r²SCAN+SOC gives La6Zn4AlSn [#139] a cell volume (24 atoms) of 658.3 Å³.
PW91 predicts that HfZrNiP [#11] has a unit cell volume (Z = 2) of 132.6 Å³ and a volume per atom of 16.58 Å³.
DFT (PBEsol) gives ZrVRu2 [P4/mmm] a volume of the unit cell (Z = 1) of 60.11 Å³.
DFT (PBE) predicts that Sr2ZrTiO6 [#124] has a volume of the conventional unit cell of 263.4 Å³, a number of formula units Z of 2 and a volume per atom of 13.17 Å³.
DFT-LDA gives TaNb2MoP4 [#156] a unit cell volume of 119.8 Å³ and a number of atoms in the cell of 8.
HSE12 gives Ir7Al [#139] a volume of the unit cell (16 atoms) of 222.2 Å³ and a volume per atom of 13.89 Å³.
r²SCAN+rVV10 gives In6Ga4Te25 [#82] a volume of the unit cell (70 atoms) of 2321 Å³ and a volume per atom of 33.16 Å³.
RPBE predicts that ZrHfO4 [#119] has a volume of the unit cell of 176.4 Å³, a number of formula units Z of 2 and a volume per atom of 14.70 Å³.
PET-OMat-S (machine-learned potential) gives A15 Ta3Si [#223] a cell volume V of 135.0 Å³ and a number of atoms in the cell of 8.
DFT (PBEsol) gives MoRu [#221] a unit-cell volume (2 atoms) of 29.11 Å³.
PET-OMat-S (machine-learned potential) gives FePtPdNi [#47] a conventional cell volume (Z = 1) of 54.36 Å³.
DFT (PBEsol) gives Ag3Hg3Sn2 [#25] a unit cell volume (8 atoms) of 169.0 Å³.